Simulation summary

CoNi$_2$, (0001) thin film, parent-cubic {111} orientation, thickness of about 12 Å, with replacement of the outermost nickel by copper
functional: BLYP
calculated energy band gap: 0.0 eV

KZn(HPO4)(H2PO4)·H2O(110) surface (P-1), terminated by H (out of HO) over H (out of HO), O (out of HO), K, O (out of HO) and H2PO, from the bulk band edges
functional: HSE06 hybrid DFT
E$_{vac}$ − E$_{CBM}$: 0.2 eV

Mn$_2$NbV$_3$(PO$_4$)$_6$ (P1)
functional: HSE06 hybrid DFT
calculated energy band gap: 2.7 eV

K$_3$DySc$_2$Te$_6$ (C2/m)
functional: r²SCAN+rVV10
average electron effective mass: 0.65 m₀

NbRuB (P-62m)
functional: r2SCAN meta-GGA
average Bader volume of Nb: 12.0 Å^3
average Bader volume of Ru: 14.9 Å^3
average Bader volume of B: 9.8 Å^3

monoclinic Y$_2$O$_3$ (C2/m)
functional: PBE0
net spin moment: 0.0 Bohr magnetons per atom

TiRhAs (P-62m)
functional: r2SCAN meta-GGA
DOS(E$_F$): 0.44 per eV per atom

RhICl2 (C2/m)
functional: r²SCAN+rVV10
principal EFG component V$_{zz}$ at the Rh site: 1.29 ×10²¹ V/m²
EFG asymmetry (Rh): 0.64
principal EFG component V$_{zz}$ at the I site: -76.2 ×10²¹ V/m²
EFG asymmetry (I): 0.17
magnitude of e²qQ/h at the I site: 1267 MHz
max. NQR freq. (I): 378 MHz

NaCdPO4 (Pnma), at 300 K
functional: r2SCAN meta-GGA
lattice thermal conductivity κ$_L$ of an individual 100 nm crystallite along the a axis: 1.6 W/m·K
κ$_L$ along b in a single 100 nm grain: 2.6 W/m·K
c-axis lattice thermal conductivity of a single 100 nm grain: 2.1 W/m·K

PbSe$_3$ (P2$_1$/m)
functional: r²SCAN+rVV10
shear modulus μ: 11 GPa
E: 29 GPa

Y$_2$Pd$_4$Zn$_5$ (Fmmm)
functional: r2SCAN meta-GGA
E$_{form}$: -0.6 eV/atom

BaCN$_2$ (R-3c)
functional: r2SCAN meta-GGA
shear modulus μ: 9 GPa
E: 25 GPa

ScIn(BO3)2 (R-3), (10-14) surface, ending in 2 O over ScInB2O2, from the bulk band edges
functional: r2SCAN meta-GGA
surface IP: 7.6 eV

HfZrO4 (Pc), Al on Zr's site next to Sr on Hf's site, an ordered alloy
functional: HSE06 hybrid DFT
remark: the host may rearrange around Al_Zr–Sr_Hf(-1)
defect magnetic moment μ in the q = -1 state: 0 μ_B

CaLaC$_4$ (C2/m)
functional: r2SCAN meta-GGA
shear modulus μ: 35.5 GPa
E: 92.2 GPa
Poisson's ratio ν: 0.30
density: 3.81 g/cm3
B: 72.3 GPa
universal anisotropy: 4.4

In2AlN3 (Cmc21)
functional: r2SCAN meta-GGA
remark: signs depend on the cell's orientation
clamped-ion electro-optic coefficient r$_{33}$: -0.57 pm/V
clamped-ion electro-optic coefficient r$_{13}$: 0.25 pm/V
clamped-ion electro-optic coefficient r$_{51}$: 0.25 pm/V
clamped-ion electro-optic coefficient r$_{23}$: -0.19 pm/V
clamped-ion electro-optic coefficient r$_{42}$: -0.18 pm/V

Y$_4$C$_3$ (I-43d)
functional: r2SCAN meta-GGA
shear modulus μ: 28 GPa
E: 76 GPa

PbAlPuO$_6$ (P-31c)
functional: r2SCAN meta-GGA
electron density-of-states effective mass: 12 m₀
effective density of states at the conduction band edge at 300 K: 1.1e+21 per cm³
energy separation to the next conduction band of the same spin: 0.00 eV
hole effective mass: 1.6 m₀
hole density-of-states effective mass: 2.5 m₀
effective density of states for holes at T = 300 K: 1e+20 per cm³

In$_2$Ge$_2$O$_7$ (Fd-3m)
functional: r2SCAN meta-GGA
maximum phonon wavenumber: 845 cm^-1
first moment of the normalized phonon density of states: 385 cm^-1
equivalent Debye temperature for the first phonon frequency moment: 738 K
widest gap in the phonon density of states: 0 cm^-1
zero-point vibrational energy: 71.6 meV/atom
specific heat capacity at constant volume c$_V$ (T = 298 K): 0.415 J/(g K)

LaAg$_2$Si$_2$ (P4/nmm)
functional: r2SCAN meta-GGA
ρλ figure of merit along the worst transport axis: 28.4 ×10⁻¹⁶ Ω m²

cotunnite-type MgH$_2$
functional: r2SCAN meta-GGA
calculated energy band gap: 2.5 eV

Tl2MnIn2Cl6 (C2/m)
functional: r²SCAN+U+rVV10
ΔE to next VB (same spin): 0.00 eV

melt-quenched amorphous iron-tantalum-gallium-boron (55 at.% Fe, 15 at.% Ta, 7 at.% Ga and 23 at.% B)
functional: r2SCAN meta-GGA
remark: a learned potential made the glass
density: 9.459 g/cm3
ΔE$_{form}$: -0.020 eV/atom

Sc5Ti3N8 (R-3m)
functional: r2SCAN meta-GGA
pressure coefficient of the highest-frequency mode: 3.2 cm-1/GPa
Grüneisen parameter of the highest-frequency mode: 1.15
lowest Grüneisen parameter among modes from 50 cm-1 upward: 1.15
B: 243 GPa